Calculated properties

Mg2AgInTe4 in I-42m; PET-MAD-S 1.6+D3(BJ) (machine-learned potential); cell volume (16 atoms) 529.9 Å³; volume per atom 33.12 Å³
BiCdSbSr<sub>2</sub> in Cmc2<sub>1</sub>; r2SCAN; cell volume (20 atoms) 695.0 Å³
ordered Cs<sub>0.75</sub>Rb<sub>0.25</sub>Cl<sub>0.5</sub>Br<sub>0.5</sub> in I4/mmm; PET-OMAD-S (machine-learned potential); cell volume (16 atoms) 678.9 Å³; volume per atom 42.43 Å³
erbium aluminum garnet in Ia-3d; vdW-DF3-opt2; cell volume 1715 Å³; number of formula units Z 8; volume per atom 10.72 Å³